PdLiK2F6 in I4/mmm
functional: r²SCAN
ab-plane effective electron mass: 3.1 m_e
electron effective mass m_e* along the c direction: 5.3 m_e

Pt3Rb2S4 in Fmmm, valence-band holes
functional: r2SCAN+SOC
Seebeck coefficient S at T = 900 K and doping concentration 1e+18 cm⁻³: 730 μV K⁻¹
Seebeck coefficient S at T = 900 K and doping concentration 1e+19 cm⁻³: 535 μV K⁻¹
Seebeck coefficient S at T = 900 K and doping concentration 1e+20 cm⁻³: 339 μV K⁻¹
Seebeck coefficient S at T = 900 K and doping concentration 1e+21 cm⁻³: 155 μV K⁻¹

cubic indium(III) oxide, interstitial nitrogen
functional: DD-RSH-CAM
remark: further charges may be stable
zero-phonon transition energy for electron capture by the q = +3 defect: 1.91 eV
lattice relaxation energy for electron capture by the +3 charge state: 1.46 eV
average phonon energy ⟨ħω⟩ for electron trapping at a defect of charge +3: 123 meV
classical barrier for nonradiative electron capture in the +3 charge state: 0.03 eV

TiLaAsO2 in Cmcm
functional: r2SCAN+SOC
remark: The undoped crystal's own electrons and holes change the coefficient by 10 μV/K or more up to 10¹⁹ per cm³ at 300 K, up to 10²⁰ at 600 K and up to 10²⁰ at 900 K, and the second set's often at heavier doping and lower temperature too. Those values, of which some even have their sign reversed, hang on the overlap, and on giving electrons and holes the same relaxation time. r2SCAN can close a real gap. HSE06 gives these bands a gap of 0.04 eV
n_i(300 K): 1.3e+19 cm⁻³
n_i(600 K): 2.9e+19 cm⁻³
n_i(900 K): 5.7e+19 cm⁻³

PdRuZr2Sb2 in I-42d
functional: r²SCAN
remark: signs depend on the cell's orientation
r63^el: -0.55 pm/V
r41^el: -0.55 pm/V

Yb2BaLi4As4 in Immm
functional: HSE
calculated bandgap energy: 0.00 eV

AlPd2Zr in P6_3/mmc
functional: HSE
calculated bandgap energy: 0.00 eV
experimental value: AlPd2Zr (Heusler, Fm-3m): band gap 0 eV (a metal, no gap)

MgSiAsP in Cc
functional: HSE06+SOC
σ/τ (undoped, 900 K): 4.4e-05 ×10¹⁸ per Ω m s

MgLaScCd in F-43m
functional: PET-OMat-S (machine-learned potential)
volume per atom: 26.9 Å3/atom

Ga6AuLa in P4/mmm
functional: r²SCAN
heat of formation: -0.48 eV per atom

Sr2NiZn3Ge4 in P-4m2
functional: r²SCAN
electric field gradient V_zz at Sr: -1.46 ×10²¹ V/m²
EFG asymmetry parameter η at the Sr site: 0.60
magnitude of e²qQ/h at the Sr site: 10.7 MHz
Sr NQR frequency ν_NQR (highest line): 1.74 MHz
electric field gradient V_zz at Ni: 0.13 ×10²¹ V/m²
EFG asymmetry parameter η at the Ni site: 0.00

Ga8C in Fmm2
functional: r²SCAN
magnetic moment: 0.00 μB per atom